{"compound": "NdRu2Ge2", "space_group": "I4/mmm", "method": "r²SCAN", "nearest neighbours (Ru–Ge) [Å]": 2.43, "nearest neighbours (Nd–Ru) [Å]": 3.29}
{"compound": "SrIn2Sn2", "space_group": "I4/mmm", "method": "r²SCAN", "interband ε2 (3 eV)": 17, "interband ε2 (5 eV)": 3.7}
{"compound": "BaSr4Al5Sn", "space_group": "P-6m2", "method": "r²SCAN", "permittivity at 633 nm (ε1)": 4.2, "permittivity at 633 nm (ε2)": 22}
{"compound": "V4S9Br4", "space_group": "P4/nmm", "method": "HSE06", "calculated band gap [eV]": 1.65}
{"compound": "Al2SiO5", "space_group": "Pnnm", "expt.": "band gap 9.2 eV (andalusite, 300 K, normal-incidence specular reflectance)", "method": "G0W0 from r2SCAN", "least direct gap by G0W0 from r2SCAN [eV]": 8.44, "excess of the least direct gap over the band gap by G0W0 from r2SCAN [eV]": 0.00}
{"compound": "Ba2HTeF", "space_group": "I-4m2", "method": "r2SCAN+rVV10", "electrons per atom (filled shells, Ba 5p)": 6.0, "band centre from the valence band top (filled shells, Ba 5p) [eV]": -12.39, "electrons per atom (filled shells, H 1s)": 1.6, "band centre from the valence band top (filled shells, H 1s) [eV]": -1.79, "electrons per atom (filled shells, Te 5s)": 1.9, "band centre from the valence band top (filled shells, Te 5s) [eV]": -9.26}
{"compound": "C4H8N6O2", "space_group": "P21/c", "method": "r2SCAN+rVV10 shifted to the HSE06 gap", "refractive index at 589 nm (at 26° from a)": 1.53, "refractive index at 589 nm (along b)": 1.86, "refractive index at 589 nm (at 39° from c)": 1.90}
{"compound": "LuRu2P2", "space_group": "I4/mmm", "method": "PBEsol", "lowest optical phonon at the zone centre (negative if imaginary) [cm⁻¹]": 98.59}